Simulation summary

* RaCo2CmO5 (P4/mmm): r²SCAN+U total magnetization 0.00 μB per formula unit